Computed values

According to r²SCAN, Co2NiCu2 (space group R-3m) has a M_tot of 0.00 μB per formula unit.
At the r2SCANh level, Ca7ZnIn16O32 (space group P-43m) shows a magnetic moment of 0.00 μB/formula unit.
According to r²SCAN, Cs2Cu3HfF12 (space group R-3m) has a M_tot of 1.00 μB per formula unit.
At the r2SCAN+rVV10 level, WOI2 (space group R-3) (remark: the magnetic order is undecided) shows a net magnetic moment of 0.33 μB per formula unit.